formula  symmetry  case  functional  remark  result
Sr3Ta6Si4O26  #189  F(O), site 3f at 0.78 0 0  r²SCAN with HSE06 band edges  further charges may be stable  charge-state transition level (+/0) referenced to the VBM 4.64 eV; charge-state transition level (+/0) under the CBM 0.07 eV
2H-MoSe2  P63/mmc  interstitial Se  HSE06  further charges may be stable  charge-state transition level (0/2−) referenced to the VBM 1.41 eV; charge-state transition level (0/2−) under the CBM 0.01 eV
M-type lutetium tantalate  #15  Cl(O), site 8f at 0.16 0.29 0.66  HSE06  further charges may be stable  charge-state transition level (+/−) referenced to the VBM 4.48 eV; charge-state transition level (+/−) under the CBM 1.24 eV
WSb2O6  P-1  interstitial O  r²SCAN with HSE06 band edges  further charges may be stable  charge-state transition level (2+/0) referenced to the VBM 0.64 eV; charge-state transition level (2+/0) under the CBM 1.80 eV; charge-state transition level (0/2−) referenced to the VBM 1.99 eV
AgZnPO4 (silver zinc phosphate)  #14  Sr(Ag)  r²SCAN with HSE06 band edges  -  charge-state transition level (+/−) referenced to the VBM 3.02 eV; charge-state transition level (+/−) under the CBM 0.57 eV
Cs3LiTi7O16  #1  Ce(Li)  DD-RSH-CAM  -  charge-state transition level (3+/2+) referenced to the VBM 3.68 eV; charge-state transition level (3+/2+) under the CBM 2.59 eV
IrSbTe  P213  interstitial H  DD-RSH-CAM  -  charge-state transition level (+/0) referenced to the VBM 1.01 eV; charge-state transition level (+/0) under the CBM 0.03 eV
ZnO  P63mc  interstitial O  HSE06  -  charge-state transition level (+/0) referenced to the VBM 0.33 eV; charge-state transition level (+/0) under the CBM 2.11 eV
Ga7AlP8  F-43m  C on P's site, site 16e at 0.38 0.38 0.38  HSE06  -  charge-state transition level (0/−) referenced to the VBM 0.07 eV; charge-state transition level (0/−) under the CBM 2.20 eV
cadmium silicon phosphide chalcopyrite  -  P(Cd)  HSE06  -  charge-state transition level (0/−) referenced to the VBM 1.37 eV; charge-state transition level (0/−) under the CBM 0.64 eV
defect chalcopyrite zinc gallium selenide  -  Se(Ga), site 2b at 0 0 0.5  HSE06  -  charge-state transition level (+/0) referenced to the VBM 0.91 eV; charge-state transition level (+/0) under the CBM 1.61 eV; charge-state transition level (0/−) referenced to the VBM 1.36 eV; charge-state transition level (0/−) under the CBM 1.15 eV
GaTeCl  #58  Va(Ga)  HSE06  further charges may be stable  charge-state transition level (+/0) referenced to the VBM 0.70 eV; charge-state transition level (+/0) under the CBM 2.33 eV; charge-state transition level (0/−) referenced to the VBM 1.30 eV; charge-state transition level (0/−) under the CBM 1.73 eV; charge-state transition level (−/3−) referenced to the VBM 2.36 eV; charge-state transition level (−/3−) under the CBM 0.67 eV
ZnPdF6  #148  F(i)  r²SCAN with HSE06 band edges  -  charge-state transition level (+/0) referenced to the VBM 0.86 eV; charge-state transition level (+/0) under the CBM 3.01 eV; charge-state transition level (0/−) referenced to the VBM 2.88 eV; charge-state transition level (0/−) under the CBM 0.99 eV
LaGaTe2  #11  As(Te), site 2e at 0.72 0.25 0.93  HSE06  further charges may be stable  charge-state transition level (+/−) referenced to the VBM 0.21 eV; charge-state transition level (+/−) under the CBM 1.31 eV
InAlN2  #122  H(i)  HSE06  -  charge-state transition level (+/0) referenced to the VBM 2.51 eV; charge-state transition level (+/0) under the CBM 0.03 eV
Ba2LaSbO6  #148  Sb(La)  HSE06  -  charge-state transition level (2+/0) referenced to the VBM 2.91 eV; charge-state transition level (2+/0) under the CBM 2.94 eV; charge-state transition level (0/2−) referenced to the VBM 4.24 eV; charge-state transition level (0/2−) under the CBM 1.61 eV; charge-state transition level (2−/4−) referenced to the VBM 4.32 eV; charge-state transition level (2−/4−) under the CBM 1.54 eV